Simulation summary

We ran GGA-PBEsol on RuF2Cl2 in Cmmm, orthorhombic (remark: not the ground state) and found that its magnetic moment is 2.0 μB/formula unit.

We ran r²SCAN on NiMnTi2N4 in Pc and found that its magnetic moment is 0.00 μB/formula unit.

When Ho<sub>2</sub>Fe<sub>6</sub>BC<sub>3</sub> in P-6m2 is calculated with r²SCAN (remark: doubtful: it relaxed to a cell whose proportions differ from the given one's by over 8%; another spin order may be lower), the magnetic moment is 14.36 μB/formula unit.

We ran r²SCAN+U on Ag3UI2Cl6 in C2/m and found that its magnetic moment is 1.00 μB/formula unit.

We ran optB86b-vdW on silver(I) nitrite in Imm2 and found that its magnetic moment is 0.00 μB/formula unit.

When FeNi2O4 in Fd-3m is calculated with r²SCAN (remark: doubtful: two programs disagree under PBEsol), the magnetic moment is 8.00 μB/formula unit.

When Na6MnTe4 in P63mc is calculated with r²SCAN+rVV10, the magnetic moment is 0.00 μB/formula unit.

We ran r²SCAN50 on the cesium indium chromium chloride Cs<sub>2</sub>InCrCl<sub>6</sub> in Fm-3m (remark: not the ground state) and found that its magnetic moment is 3.0 μB/formula unit.

We ran GGA-PBE on the sodium manganese iron hydride NaMnFeH<sub>7</sub> in Imm2 and found that its magnetic moment is 5.0 μB/formula unit.

When double perovskite Sr<sub>2</sub>NiTeO<sub>6</sub> in C2/m is calculated with r²SCAN+U, the magnetic moment is 0.00 μB/formula unit.

When MoTeSe in R3m is calculated with r²SCAN+rVV10, the magnetic moment is 0.00 μB/formula unit.

We ran GGA-PBE on the iron cobalt germanide Fe<sub>5</sub>Co<sub>2</sub>Ge in Fmmm and found that its magnetic moment is 14.71 μB/formula unit.

When the barium cobalt sulfide BaCo<sub>2</sub>S<sub>3</sub> in Cmcm is calculated with r²SCAN, the magnetic moment is 0.00 μB/formula unit.

When K2CdBr2F2 in I4/mmm is calculated with rev-vdW-DF2, the magnetic moment is 0.00 μB/formula unit.

We ran r²SCAN on CuGa<sub>2</sub>Al<sub>2</sub>Sb<sub>3</sub>Te<sub>2</sub> in I-4m2 and found that its magnetic moment is 0.00 μB/formula unit.

We ran r²SCAN on MnFeZn2 in I4/mmm and found that its magnetic moment is 5.85 μB/formula unit.

When zirconium sulfocarbide MAX phase in P6<sub>3</sub>/mmc is calculated with GGA-PBE, the magnetic moment is 0.00 μB/formula unit.

When full-Heusler MnCo<sub>2</sub>Ge is calculated with MS2, the magnetic moment is 5.0 μB/formula unit.

We ran r²SCAN+rVV10 on the zirconium copper antimonide Zr<sub>2</sub>CuSb<sub>3</sub> in P-4m2 and found that its magnetic moment is 0.00 μB/formula unit.

When intermetallic HfZrCo<sub>2</sub> in Cmcm is calculated with r²SCAN, the magnetic moment is 1.95 μB/formula unit.

We ran r²SCAN+rVV10 on the strontium rhodium hydride Sr<sub>2</sub>RhH<sub>5</sub> in I4mm and found that its magnetic moment is 0.00 μB/formula unit.

When La2YGa in Cmcm is calculated with r²SCAN, the magnetic moment is 0.58 μB/formula unit.

We ran r²SCAN+rVV10 on InCr2BS6 in P21/m and found that its magnetic moment is 6.0 μB/formula unit.

When lithium orthoplumbate in P-43m is calculated with r²SCAN, the magnetic moment is 0.00 μB/formula unit.

We ran r²SCAN+rVV10 on the strontium niobium oxide Sr<sub>2</sub>NbO<sub>4</sub> in Pbam (remark: the magnetic order is undecided) and found that its magnetic moment is 1.00 μB/formula unit.

We ran r²SCAN on ZrO in C2/m and found that its magnetic moment is 0.00 μB/formula unit.

We ran r²SCAN+rVV10 on the thallium rhodium tin sulfide TlRhSn<sub>2</sub>S<sub>6</sub> in Cmcm and found that its magnetic moment is 0.00 μB/formula unit.

When NaCl-type scandium monohydride is calculated with r²SCAN, the magnetic moment is 0.23 μB/formula unit.

We ran r²SCAN on intermetallic Tm<sub>2</sub>ZnIn in Fm-3m (remark: 4f moments left out) and found that its magnetic moment is 0.00 μB/formula unit.

We ran r²SCAN on the strontium calcium manganese oxide SrCaMn<sub>2</sub>O<sub>6</sub> in P2<sub>1</sub>/m and found that its magnetic moment is 0.00 μB/formula unit.

We ran GGA-PBE on Sr<sub>2</sub>CoSbO<sub>6</sub> in P-1 and found that its magnetic moment is 0.00 μB/formula unit.

We ran r²SCAN on LiAu2 in Fd-3m and found that its magnetic moment is 0.00 μB/formula unit.